DFT results

At the r2SCAN meta-GGA level, RhAgCu5Al (space group Pmm2) shows a cell volume V (8 atoms) of 102.6 Å³.
According to DFT-LDA, In2AlAsSb2 (space group I-4m2) has a cell volume V (12 atoms) of 357.8 Å³ and a volume per atom of 29.82 Å³.
According to r2SCAN meta-GGA, YPd (space group Pnma) has a cell volume V (Z = 4) of 178.0 Å³ and a volume per atom of 22.25 Å³.
At the r2SCAN+rVV10 level, alpha-zirconium phosphate (Zr(HPO4)2·H2O) shows a cell volume V (64 atoms) of 686.1 Å³ and a volume per atom of 10.72 Å³.
According to DFT (PBEsol), AgCd2GaO4 (space group C2) has a cell volume V (16 atoms) of 237.3 Å³ and a volume per atom of 14.83 Å³.
According to revPBE+D3, α-Al2O3 (space group R-3c) has a cell volume V (hexagonal axes, Z = 6) of 257.4 Å³.
At the r2SCAN+U level, K4U3NbO12 (space group Im-3m) shows a cell volume V (40 atoms) of 606.4 Å³ and a volume per atom of 15.16 Å³.
According to r2SCAN meta-GGA, La4Ni3Sn (space group Pmm2) has a cell volume V of 200.9 Å³, a number of formula units Z of 1 and a volume per atom of 25.11 Å³.
At the DFT (PBEsol) level, Ni2AgCu5 (space group C2/m) shows a cell volume V of 188.1 Å³ and a number of formula units Z of 2.
At the rVV10 level, PbO (space group P4/nmm) shows a cell volume V of 83.13 Å³ and a number of atoms in the cell of 4.
According to r2SCAN+rVV10, Tl3Ac2Br15 (space group R32) has a cell volume V (hexagonal axes) of 3803 Å³ and a number of atoms in the cell of 60.
At the SCAN level, IrSe2 (space group P4_2/mnm) shows a cell volume V (Z = 2) of 121.5 Å³.